DFT results

formula & space group & method & result \\
\hline
rhombohedral V$_{2}$SbS & R3m & HSE12s+SOC & unit-cell volume (hexagonal axes, Z = 3) 187.9 Å³ \\
triclinic Sr$_{8}$Hg$_{8}$SeS$_{15}$ & P1 & DFT-r2SCAN & unit-cell volume 979.2 Å³; number of formula units Z 1; volume per atom 30.60 Å³ \\